compound	symmetry	case	theory	result
triclinic C14H13IN2PdS	P-1	-	r²SCAN+rVV10	mean Bader charge on nitrogen atoms -0.58 e; mean Bader charge on hydrogen atoms 0.06 e; mean Bader charge on palladium atoms 0.45 e; mean Bader charge on carbon atoms 0.02 e; mean Bader charge on sulfur atoms 0.10 e; mean Bader charge on iodine atoms -0.43 e
orthorhombic Nd4O4Se3	Amm2	n-type conduction	r²SCAN+SOC	maximum power factor per unit relaxation time (PF/τ) for Seebeck magnitudes ≥ 100 μV/K at 300 K 17 ×10¹⁰ W/(m K² s)
HgCd2Te3	Cc	-	r²SCAN+rVV10	ω_max 161 cm⁻¹; highest LO phonon frequency at Γ 161 cm⁻¹; arithmetic mean of the phonon frequencies 95 cm⁻¹; θ_D (from mean phonon frequency) 183 K; largest phonon band gap 9 cm⁻¹; E_ZPE 17.7 meV per atom
SrTi(BO3)2	R-3	(10-14) surface, ending in O over O and B	r²SCAN	calculated E_g(surface) 2.90 eV
tetragonal AlCu2InSe4	I-42m	vacancy on the copper sublattice	DD-RSH-CAM	(0/−1) level relative to the valence band maximum 0.08 eV; (0/−1) level's depth below the conduction band minimum 1.61 eV
orthorhombic CuNSr	Pnma	-	r²SCAN	average LO phonon energy 35 meV
monoclinic InK3Np2S6	C2/m	-	r²SCAN+rVV10 shifted to the HSE06 gap	calculated blueshift of the absorption onset from the bandgap 0.22 eV; direct absorption onset at α = 10 μm⁻¹ 1.32 eV; maximum theoretical PV efficiency for a 0.5-micrometer-thick absorber (direct absorption only) 24.8 %
tetragonal AgAlHg2S4	I-42m	-	a thermal average over PBEsol's bands (fitted to HSE06's, with spin-orbit coupling)	electron conductivity effective mass (HSE06) 0.179 m_0